Task: estimate the r²SCAN result for TaPd6Au [P4/mmm].
Answer: mean interband ε2 from 800 to 2500 nm 22

Q: What does r²SCAN give for HfZr2Ni9 intermetallic [P4/mmm]?
A: The mean interband ε2 from 800 to 2500 nm is 20.

Q: What does r²SCAN give for Nb2Ir9Cu intermetallic [P4/mmm]?
A: The mean interband ε2 from 800 to 2500 nm is 55.

Task: estimate the r²SCAN result for NbMoPt14 [P4/mmm].
Answer: mean interband ε2 from 800 to 2500 nm 82

Q: What does r²SCAN give for ZrAu2Zn2 [Cmcm]?
A: The mean interband ε2 from 800 to 2500 nm is 36.

Q: What does r²SCAN give for nickel aluminum silicide (NiAl2Si2) [Immm]?
A: The mean interband ε2 from 800 to 2500 nm is 17.

Q: What does r²SCAN give for yttrium hafnium phosphide (Y3HfP4) [Cmmm]?
A: The mean interband ε2 from 800 to 2500 nm is 2.7.

Q: What does r²SCAN give for hafnium palladium silicide (HfPdSi) [P-62m]?
A: The mean interband ε2 from 800 to 2500 nm is 32.

Q: What does r²SCAN+rVV10 give for Zr2SiAsSe2 [P-4m2]?
A: The mean interband ε2 from 800 to 2500 nm is 13.

Task: estimate the r²SCAN result for titanium copper oxide (Ti4CuO2) [Cmcm].
Answer: mean interband ε2 from 800 to 2500 nm 41

Task: estimate the r²SCAN result for yttrium platinum silicide (YPtSi3) [P2/m].
Answer: mean interband ε2 from 800 to 2500 nm 28

Task: estimate the r²SCAN result for niobium sulfide (Nb5S2) [C2/c].
Answer: mean interband ε2 from 800 to 2500 nm 50